DFT results

Q: What does DFT-r2SCAN give for trigonal Ga₂Pt₂PdSr (P-3m1)?
A: The unit cell volume (Z = 1) is 115.4 Å³.

Q: What does DFT-r2SCAN give for Ti3Cu4 (I4/mmm)?
A: The unit cell volume is 192.6 Å³ and the number of formula units Z is 2.

Q: What does DFT-r2SCAN give for tetragonal Au₄VNb₃ (I4/mmm)?
A: The unit cell volume is 272.7 Å³, the number of formula units Z is 2 and the volume per atom is 17.04 Å³.

Task: estimate the DFT-PBEsol result for In2NbSbO8 (P2).
Answer: unit cell volume (Z = 1) 144.6 Å³